[DFT (r2SCAN)] Ti5Ga2Sn2 (space group P21/c): calculated band gap Eg = 0.0 eV
[r2SCAN+rVV10] Sb3Se2 (space group R-3m), (01-12)-oriented surface: γ_surf = 0.2 J m-2
[DFT (r2SCAN)] CsPuO2(CO3) (space group P63/mmc): convex hull distance ΔE_hull = 0.0 meV atom⁻¹, cohesion energy = 5.68 eV atom⁻¹, ρ_calc = 5.73 g/cm³, spin-orbit-corrected formation energy per atom = -2.479 eV atom⁻¹
[DFT (r2SCAN)] Ni4Cu5In3 (space group P3m1): E_f = 0.0 eV atom⁻¹
[DFT (r2SCAN)] Ba3Zr2O7 (space group I4/mmm): F_vib including zero-point energy at 50 K = 49 meV atom⁻¹, F_vib including zero-point energy at 100 K = 46 meV atom⁻¹, F_vib including zero-point energy at 200 K = 31 meV atom⁻¹, F_vib including zero-point energy at 298 K = 8 meV atom⁻¹, F_vib including zero-point energy at 600 K = -104 meV atom⁻¹, F_vib including zero-point energy at 1000 K = -309 meV atom⁻¹
[r2SCAN+U] Pb2MgTeO6 (space group C2/m): calculated band gap Eg = 3.2 eV
[DFT (PBEsol)] rhombohedral Ca3SiO5 (space group R3m), -3.6% biaxial strain in the (10-10) plane (remark: without LO-TO splitting): highest optical phonon frequency at Γ = 994 1/cm
[r2SCAN+rVV10 with HSE06 band edges] SrCa8As6 (space group R-3), vacant arsenic site (remark: further charges may be stable): ZPL energy for electron capture by the +2 charge state = 1.39 eV, relaxation energy for electron capture in charge state +2 = 0.29 eV, mean energy of the phonons coupled to electron capture by a center of charge +2 = 22 meV, lower bound on the Huang–Rhys factor S for electron capture in charge state +2 = 13.2, classical activation energy for non-radiative electron capture by a centre of charge +2 = 1.05 eV, vertical emission energy for radiative electron capture by the +2 state = 1.10 eV
[DFT (r2SCAN)] Sc3Ru2Pd (space group P4/mmm): bulk resistivity times mean free path along the axis where the product is largest = 14.4 ×10⁻¹⁶ Ω m²
[DFT (r2SCAN)] SrNiIO6 (space group C2): effective density of states at the valence band edge at 300 K = 2.8e+20 per cm³, splitting between the top valence band and the next same-spin band = 0.92 eV, absolute energy difference between the majority- and minority-spin VBMs = 0.64 eV
[r2SCAN+rVV10] Ba2HgAsP (space group Cmc2_1): mh* along a = 0.20 mₑ, b-axis hole effective mass = 0.80 mₑ, hole eff. mass (c direction) = 1.1 mₑ
[BLYP] TiNi5 (space group Cmmm), -3% uniaxial strain along [001]: atomic volume = 12 Å^3/atom
[DD-RSH-CAM] CdGa4As4S (space group R3m), vacant sulfur site: (2+/0) level relative to the valence band maximum = 0.15 eV, (2+/0) level's depth below the conduction band minimum = 1.27 eV, (0/−) level relative to the valence band maximum = 1.42 eV, (0/−) level's depth below the conduction band minimum = 0.01 eV
[PET-OMat-S (machine-learned potential)] Cs2NbF4 (space group I4/mmm), on the lattice of Cs2VF4: frequency of the highest optical mode at Γ in the computed cell = 540.7 1/cm
[DFT (r2SCAN)] LiTi(CN2)2 (space group Pbcn): atomic volume = 11 Å^3/atom
[DFT (r2SCAN)] NbRuAu (space group Cmcm): 450 nm reflectance = 60 %, 550 nm reflectance = 60 %, 633 nm reflectance = 61 %, 650 nm reflectance = 61 %
[r2SCAN+rVV10 shifted to the HSE06 gap] CaNd2Po4 (space group P2/m): RI at 589 nm (almost normal to the bc plane) = 3.84, refractive index for 589 nm light polarised parallel to the b-axis = 4.34, index of refraction at 589 nm for light polarized 10° from the c-axis = 4.66
[DFT (r2SCAN)] diamond cubic elemental silicon, interstitial chlorine adjacent to a substitutional arsenic dopant: metastable (2+/+) level relative to the valence band maximum = 0.32 eV, metastable (+/0) level relative to the valence band maximum = 0.15 eV
[DFT (r2SCAN)] NiTi3S6 (space group R-3): modulus of elasticity in shear = 51.3 GPa, elastic modulus = 123 GPa, Poisson ratio = 0.20, ρ_calc = 3.81 g/cm³, bulk modulus = 66.7 GPa, universal elastic anisotropy index = 0.37
[r2SCAN+rVV10] CaBiS2Cl (space group C2/m): atomic volume = 26 Å^3/atom
[r2SCAN+rVV10] GeSiS3 (space group P2_1/c): in-plane electron mass = 0.61 mₑ, electron density-of-states effective mass = 0.61 mₑ, Nc at 300 K = 1.2e+19 per cm³, energy offset of the second conduction band from the first = 0.63 eV, hole eff. mass = 1.9 mₑ, hole mass mh along the layers = 1.4 mₑ
[SevenNet-0 (machine-learned potential)] Hf4ZnInN2 (space group P-6m2): E_f = -1.0 eV atom⁻¹
[DFT (r2SCAN)] cubic boron nitride, +2.4% uniaxial strain along [111]: unit-cell parameter a = 3.639 Å, ρ_calc = 3.424 g/cm³, mean nearest-neighbor separation = 1.566 Å, shortest N nearest-neighbour distance = 1.566 Å, longest N bond length in the first coordination shell = 1.604 Å, mean transverse strain ε_trans = -0.164 % [observed: unstrained BN (c-BN, diamond-like, F-43m): density 3.43 g/cm³; unstrained BN (zincblende, F-43m): a = 3.62 Å (298 K)]
[Boltzmann equation in r2SCAN+U] Na2Ti3Cl8 (space group R-3m) (remark: without scattering by spins): κL,max/κL,min (r2SCAN+U, 300 K) = 1.49, lattice thermal conductivity along the least conductive direction at 300 K (r2SCAN+U) = 1.31 W m-1 K-1, κl,avg (300 K, phonon BTE, r2SCAN+U) = 1.71 W m-1 K-1
[DFT (r2SCAN)] TiAl2 (space group Pmmn), (010)-oriented surface, 9.4 Å film: mean nearest-neighbor separation = 2.760 Å, z_max − z_min of the slab's atomic positions = 7.609 Å, shortest interatomic distance d_min = 2.750 Å
[DFT (r2SCAN)] Ca2Mg5Si8O22F2 (space group C2/m): bulk modulus B0 = 88 GPa
[r2SCAN+rVV10] Ag2ZnI4 (silver zinc iodide) (space group I-42m): convex hull distance ΔE_hull = 10 meV atom⁻¹, cohesion energy = 2.41 eV atom⁻¹, ρ_calc = 5.31 g/cm³, spin-orbit-corrected formation energy per atom = -0.416 eV atom⁻¹
[DFT (r2SCAN)] CuRhSe4 (space group P2_1/c): E_f = -0.3 eV atom⁻¹
[r2SCAN+rVV10 with HSE06 band edges] HfS2 (hafnium(IV) sulfide) (space group R-3m), interstitial hydrogen, in the growth that favours it most (remark: further charges may be stable): formation energy (charge +1, Fermi level at VBM) = -0.03 eV, formation energy (charge -1, Fermi level at VBM) = 3.38 eV
[r2SCAN+rVV10] Cd2Sn2AsP3 (space group C2): electron effective mass perpendicular to the bc plane = 0.060 mₑ, electron effective mass me* along the b direction = 0.067 mₑ, effective electron mass in the c direction = 0.070 mₑ
[PBE0] hexagonal lanthanum sesquioxide, vacant lanthanum site adjacent to aluminum at the lanthanum position (remark: the host may rearrange around Al_La–v_La(-1); Al_La–v_La can rearrange into a lower defect): (−/3−) level relative to the valence band maximum = 1.99 eV
[DFT (r2SCAN)] KBeScSe3 (space group Cmcm): conduction-band effective mass = 0.80 mₑ